{"formula": "La2Pd4InSn3", "sg": "P-4m2", "xc": "DFT-r2SCAN", "electron occupation of the 5p subshell per tin atom": 2.7, "occupied Sn 5p band center relative to the Fermi level [eV]": -2.74}
{"formula": "NdCu4Hg", "sg": "F-43m", "xc": "DFT-r2SCAN", "remark": "4f levels left out", "calculated E_gap [eV]": 0.00}
{"formula": "Ba2ZnBiAs", "sg": "Cmc21", "xc": "r2SCAN+rVV10", "R at λ = 450 nm [%]": 43, "R at λ = 550 nm [%]": 42, "R at λ = 633 nm [%]": 40, "R at λ = 650 nm [%]": 40}
{"formula": "WFe2Ni", "sg": "P4/mmm", "case": "P = 2.5 GPa", "xc": "PBEsol+SOC", "magnetic moment per atom [μ_B/atom]": 0.44}
{"formula": "Se2S", "sg": "C2", "xc": "r2SCAN+rVV10", "hole effective mass at 15 degrees from the crystallographic c direction [m₀]": 0.32, "effective hole mass along a direction tilted 15° from the normal to the b–c plane [m₀]": 0.73, "m_h* along b [m₀]": 0.96}
{"formula": "RbTlSiSeS2", "sg": "C2/m", "xc": "r2SCAN+rVV10", "average Bader volume of Rb [Å^3]": 28.4, "average Bader volume of Tl [Å^3]": 32.1, "average Bader volume of Si [Å^3]": 6.5, "average Bader volume of Se [Å^3]": 38.0, "average Bader volume of S [Å^3]": 33.6}
{"formula": "c-zirconium(IV) nitride", "case": "point defect V_Zr, host decomposition products as atomic reservoirs", "xc": "r2SCAN with HSE06 band edges", "remark": "further charges may be stable", "ΔE_f(q = +2) with the Fermi energy at the VBM [eV]": 3.81, "ΔE_f(q = +1) with the Fermi energy at the VBM [eV]": 4.61, "ΔE_f(q = 0) with the Fermi energy at the VBM [eV]": 5.52, "ΔE_f(q = -2) with the Fermi energy at the VBM [eV]": 5.95, "ΔE_f(q = -4) with the Fermi energy at the VBM [eV]": 6.57}
{"formula": "In2AlP3", "sg": "Cm", "case": "(010) face, 18.3 Å thick", "xc": "DFT-r2SCAN", "surface EA [eV]": 4.15}
{"formula": "P4/nmm LaOCl(001) on P4/nmm Bi2OS2(001), fit 2", "xc": "r2SCAN+rVV10 with HSE06 band edges", "VBM of LaOCl relative to Bi2OS2 [eV]": -2.55, "CBM of LaOCl relative to Bi2OS2 [eV]": 2.12}
{"formula": "Nb2O2F3", "sg": "C2/c", "case": "(001) face, 8.1 Å thick", "xc": "DFT-r2SCAN", "surface energy γ [J/m2]": 1.13}
{"formula": "PbCd3TeSSe2", "sg": "Cm", "xc": "DFT-HSE06", "calculated E_gap [eV]": 1.98}
{"formula": "lithium orthosilicate (Li4SiO4)", "sg": "Cmcm", "xc": "DFT-r2SCAN", "Pugh's ratio B/G": 1.64, "P-wave velocity V_P [km/s]": 8.46, "shear wave velocity [km/s]": 4.91, "Debye-averaged speed of sound [km/s]": 5.45, "Debye temperature [K]": 783, "κ_ph,min [W m-1 K-1]": 2.4}
{"formula": "BaCu5As3", "sg": "Cmcm", "xc": "DFT-r2SCAN", "real part of the dielectric function at 633 nm": 8.4, "Im(ε) at 633 nm": 10}
{"formula": "Mg2InSbN4", "sg": "Pmn21", "xc": "DFT-HSE06", "lattice contribution to the a-axis thermal conductivity at 300 K (HSE06 + BTE) [W m-1 K-1]": 62.55, "HSE06 phonon thermal conductivity in the b direction at 300 K from Boltzmann transport theory [W m-1 K-1]": 39.10, "BTE-predicted c-direction phonon thermal conductivity κ_ph at 300 K in HSE06 [W m-1 K-1]": 49.84, "cutoff MFP giving half of the total lattice thermal conductivity at 300 K by the BTE with the HSE06 hybrid functional [nm]": 302.2, "κ_L,avg (300 K, isotopically pure, BTE, HSE06) [W m-1 K-1]": 51.83, "four-phonon contribution to the total scattering rate of heat-carrying phonons at 300 K (HSE06) [%]": 3.18}
{"formula": "SrEuNiO2Br2", "sg": "I4mm", "xc": "r2SCAN+U", "principal EFG component V_zz at the Sr site [×10²¹ V/m²]": 2.49, "Sr quadrupolar asymmetry parameter η_Q": 0.03, "Sr quadrupolar coupling magnitude [MHz]": 18.3, "highest NQR transition frequency for Sr [MHz]": 3.06, "principal EFG component V_zz at the Eu site [×10²¹ V/m²]": 7.69, "Eu quadrupolar asymmetry parameter η_Q": 0.51}
{"formula": "Y3Fe2Ir4", "sg": "P-1", "xc": "DFT-r2SCAN", "Fermi-level DOS projected onto Y 4d orbitals (per eV per Y atom)": 0.37, "Fermi-level DOS projected onto Fe 3d orbitals (per eV per Fe atom)": 0.58, "Fermi-level DOS projected onto Ir 5d orbitals (per eV per Ir atom)": 0.49}
{"formula": "WC(10-11) (P-6m2)/Ga2Se3(010) (Cc) interface", "xc": "r2SCAN+rVV10", "minimum interfacial distance [Å]": 2.27, "interfacial dipole [eV]": -0.303}
{"formula": "zinc chloride (ZnCl2)", "sg": "P42/nmc", "xc": "HSE06+D3(BJ)", "calculated E_gap [eV]": 5.38}
{"formula": "Nb5Pd4As4", "sg": "I4/m", "xc": "DFT-r2SCAN", "shear modulus [GPa]": 61, "elastic modulus [GPa]": 164}
{"formula": "Ag3TaSe2S2", "sg": "Cmm2", "case": "holes", "xc": "HSE06+SOC", "peak relaxation-time-normalized power factor at 300 K with S at least 100 μV K⁻¹ in absolute value [×10¹⁰ W/(m K² s)]": 14}
{"formula": "HoMnGe", "sg": "Pnma", "xc": "DFT-r2SCAN", "electron occupation of the 5d subshell per holmium atom": 2.3, "occupied Ho 5d band center relative to the Fermi level [eV]": -2.31, "electron occupation of the 3d subshell per manganese atom": 5.5, "occupied Mn 3d band center relative to the Fermi level [eV]": -3.14, "electron occupation of the 4s subshell per germanium atom": 1.4, "occupied Ge 4s band center relative to the Fermi level [eV]": -9.03}
{"formula": "scheelite-type yttrium orthovanadate", "case": "vanadium interstitial", "xc": "DFT-HSE06", "remark": "further charges may be stable", "(5+/4+) transition level above the valence band [eV]": 0.48, "(5+/4+) transition level below the conduction band [eV]": 3.92, "(4+/3+) transition level above the valence band [eV]": 0.97, "(4+/3+) transition level below the conduction band [eV]": 3.43, "(3+/2+) triple donor level above the valence band [eV]": 1.96, "(3+/2+) triple donor level below the conduction band [eV]": 2.43}
{"formula": "TaNi4Al5", "sg": "P4/mmm", "xc": "DFT-r2SCAN", "small-sphere absorption in water over the 400–700 nm range [μm²/μm³]": 18, "small-sphere absorption in water over the 700–1350 nm range [μm²/μm³]": 6.3}
{"formula": "triclinic tungsten trioxide", "case": "point defect O_i, growth conditions most conducive to defect formation", "xc": "r2SCAN with HSE06 band edges", "ΔE_f(q = +2) with the Fermi energy at the VBM [eV]": -0.28, "ΔE_f(q = 0) with the Fermi energy at the VBM [eV]": 2.87, "ΔE_f(q = -1) with the Fermi energy at the VBM [eV]": 5.70, "ΔE_f(q = -2) with the Fermi energy at the VBM [eV]": 7.83}
{"formula": "indium titanate (In2TiO5)", "sg": "Cmcm", "xc": "DFT-r2SCAN", "electron polaron coupling constant α": 2.61, "e⁻ polaron binding energy [meV]": 187, "electron polaron effective mass [m₀]": 1.9, "Fröhlich α (holes)": 3.65, "polaronic binding energy of a hole [meV]": 269, "effective mass of the hole polaron [m₀]": 7.4}
{"formula": "CsTiP2O7", "sg": "P21/c", "xc": "r2SCAN+U", "K_0 [GPa]": 58}
{"formula": "cadmium diarsenide (CdAs2)", "sg": "I4122", "xc": "r2SCAN+rVV10", "298 K rms displacement ⟨u_c²⟩^(1/2) of cadmium atoms [Å]": 0.107, "u_rms,⊥c(Cd, 298 K) [Å]": 0.147, "298 K rms displacement ⟨u_c²⟩^(1/2) of arsenic atoms [Å]": 0.098, "u_rms,⊥c(As, 298 K) [Å]": 0.103}
{"formula": "TlYBi2O6", "sg": "R3", "xc": "DFT-r2SCAN", "effective mass of electrons in the (001) plane [m₀]": 3.0, "m_e*[001] [m₀]": 1.6}
{"formula": "Ti2FeCo", "sg": "P4/mmm", "xc": "DFT-r2SCAN", "average Bader volume of Ti [Å^3]": 9.9, "average Bader volume of Fe [Å^3]": 16.5, "average Bader volume of Co [Å^3]": 16.8}
{"formula": "InGaSb2Se2", "sg": "Pm", "xc": "r2SCAN+D4", "volume per atom [Å³ per atom]": 31.6}
{"formula": "NbIBr3", "sg": "Immm", "xc": "r2SCAN+rVV10 shifted to the HSE06 gap", "RI at 589 nm (along a)": 3.22, "refractive index along the b axis at 589 nm": 3.30, "c-axis refractive index at 589 nm": 2.63}
{"formula": "RuAuF6", "sg": "R-3m", "xc": "rev-vdW-DF2", "maximum spin magnetic moment on a single atom [μ_B]": 1.995}